Calculated properties

| Compound | Symmetry | System | Method | Remark | Result |
|---|---|---|---|---|---|
| Ni1 S2 Se1 Y4 | P2/m | - | r2SCAN | - | interband imaginary permittivity ε″ at 0.5 eV 48; interband imaginary permittivity ε″ at 0.75 eV 28; interband imaginary permittivity ε″ at 1 eV 17; interband imaginary permittivity ε″ at 1.25 eV 10; interband imaginary permittivity ε″ at 1.5 eV 6.8; interband imaginary permittivity ε″ at 2 eV 7.8 |
| BaIn2Se2S2 | Cccm | electrons | HSE06 + spin-orbit coupling | - | maximum power factor divided by relaxation time at room temperature 9.0 ×10¹⁰ W/(m K² s); maximum power factor divided by relaxation time at 600 K 22 ×10¹⁰ W/(m K² s) |
| Cu2 Ge1 Mg1 O4 | C2/m | - | HSE06 | - | calculated band gap 2.2 eV |
| C5 Hf1 Ti3 W1 | R3m | - | PBEsol | - | DOS within ~0.4 eV of E$_F$ 0.253 states/eV per atom |
| wurtzite ZnO | P63mc | Cl on O's site next to Na on Zn's site | HSE06 | a level of Na_Zn may be missing | E$_{bind}$ (p-type limit, E$_F$ = E$_v$, positive if bound) 0.68 eV; E$_{bind}$ (E$_F$ = E$_v$ + E$_g$/2, positive if bound) 0.68 eV; E$_{bind}$ (n-type limit, E$_F$ = E$_c$, positive if bound) 0.68 eV; E$_{bind}$ (neutral pair from neutral constituents, positive if bound) 3.21 eV |
| YHf5N6 | C2/m | - | r2SCAN | - | interband imaginary permittivity ε″ at 3 eV 0.57; interband imaginary permittivity ε″ at 5 eV 2.8 |
| Mn3(SeO3)4 | P21/c | - | r2SCAN+U+rVV10 | - | largest site-resolved magnetic moment 4.08 μ_B; magnetization 0.00 T; energy of the lowest non-ferromagnetic order relative to the ferromagnetic state -15 meV per magnetic atom |
| Al1 Ca2 Cr1 F10 | P-1 | external pressure of 3 GPa | N12 | - | net magnetic moment μ 0.2 Bohr magnetons per atom |